## Ru₅Zr₂ScSi₂ (space group P4/mbm)
r2SCAN results
Sc 3d contribution to N(EF) in states per eV per Sc atom: 0.22
Zr 4d contribution to N(EF) in states per eV per Zr atom: 0.28
Ru 4d contribution to N(EF) in states per eV per Ru atom: 0.29
Si 3p contribution to N(EF) in states per eV per Si atom: 0.13

## AgPd₅As (space group P4/mmm)
r2SCAN results
Pd 4d contribution to N(EF) in states per eV per Pd atom: 0.29
Ag 4d contribution to N(EF) in states per eV per Ag atom: 0.073
As 4s contribution to N(EF) in states per eV per As atom: 0.12
As 4p contribution to N(EF) in states per eV per As atom: 0.29

## Mg5TiPt6 (space group Immm)
r2SCAN results
Ti 3d contribution to N(EF) in states per eV per Ti atom: 0.94
Pt 5d contribution to N(EF) in states per eV per Pt atom: 0.12

## Al₂Fe₃Mn (space group Cmmm)
r2SCAN results
Mn 3d contribution to N(EF) in states per eV per Mn atom: 0.49
Fe 3d contribution to N(EF) in states per eV per Fe atom: 0.55
Al 3p contribution to N(EF) in states per eV per Al atom: 0.20

## MnEuH₅ (space group Pnma)
r2SCAN results
Eu 5d contribution to N(EF) in states per eV per Eu atom: 0.074
Eu 4f contribution to N(EF) in states per eV per Eu atom: 0.44
Mn 3d contribution to N(EF) in states per eV per Mn atom: 0.41
H 1s contribution to N(EF) in states per eV per H atom: 0.008

## τ-boride Co₂₁Hf₂B₆
r2SCAN results
Hf 5d contribution to N(EF) in states per eV per Hf atom: 0.29
Co 3d contribution to N(EF) in states per eV per Co atom: 1.12
B 2p contribution to N(EF) in states per eV per B atom: 0.20

## HfSiAs (space group P4/nmm)
r2SCAN results
Hf 5d contribution to N(EF) in states per eV per Hf atom: 0.38
Si 3p contribution to N(EF) in states per eV per Si atom: 0.18
As 4s contribution to N(EF) in states per eV per As atom: 0.015
As 4p contribution to N(EF) in states per eV per As atom: 0.27

## Mg₅Sc₆Sb (space group Cmmm)
r2SCAN results
Sc 3d contribution to N(EF) in states per eV per Sc atom: 1.20
Sb 5s contribution to N(EF) in states per eV per Sb atom: 0.006
Sb 5p contribution to N(EF) in states per eV per Sb atom: 0.12

## 4H(b)-TaSe₂
r²SCAN+rVV10 results
Ta 5d contribution to N(EF) in states per eV per Ta atom: 0.98
Se 4p contribution to N(EF) in states per eV per Se atom: 0.15

## Y₆Si₂BiTe₃ (space group C2/m)
r²SCAN+rVV10 results
Y 4d contribution to N(EF) in states per eV per Y atom: 0.34
Si 3p contribution to N(EF) in states per eV per Si atom: 0.066
Bi 6s contribution to N(EF) in states per eV per Bi atom: 0.001
Bi 6p contribution to N(EF) in states per eV per Bi atom: 0.071
Te 5s contribution to N(EF) in states per eV per Te atom: 0.001
Te 5p contribution to N(EF) in states per eV per Te atom: 0.046

## B2 IrSc
r2SCAN results
Sc 3d contribution to N(EF) in states per eV per Sc atom: 0.069
Ir 5d contribution to N(EF) in states per eV per Ir atom: 0.24

## Sn₄InCu₃La₂ (space group P4̄m2)
r2SCAN results
Sn 5p contribution to N(EF) in states per eV per Sn atom: 0.16

## La₄SiSe₂S (space group P2/m)
r²SCAN+rVV10 results
La 5d contribution to N(EF) in states per eV per La atom: 0.60
La 4f contribution to N(EF) in states per eV per La atom: 0.10
Si 3p contribution to N(EF) in states per eV per Si atom: 0.14
Se 4p contribution to N(EF) in states per eV per Se atom: 0.066
S 3p contribution to N(EF) in states per eV per S atom: 0.040

## AuMnY₂C (space group P4/mmm)
r2SCAN results
Y 4d contribution to N(EF) in states per eV per Y atom: 0.45
Mn 3d contribution to N(EF) in states per eV per Mn atom: 0.18
Au 5d contribution to N(EF) in states per eV per Au atom: 0.064
C 2p contribution to N(EF) in states per eV per C atom: 0.071

## GaZn₅Ni₄ (space group C2/m)
r2SCAN results
Ni 3d contribution to N(EF) in states per eV per Ni atom: 0.51
Zn 3d contribution to N(EF) in states per eV per Zn atom: 0.009
Ga 4s contribution to N(EF) in states per eV per Ga atom: 0.058
Ga 4p contribution to N(EF) in states per eV per Ga atom: 0.34

## Fe₄Zr₂HfAs₄ (space group Pm)
r2SCAN results
Hf 5d contribution to N(EF) in states per eV per Hf atom: 0.32
Zr 4d contribution to N(EF) in states per eV per Zr atom: 0.36
Fe 3d contribution to N(EF) in states per eV per Fe atom: 0.39
As 4s contribution to N(EF) in states per eV per As atom: 0.007
As 4p contribution to N(EF) in states per eV per As atom: 0.070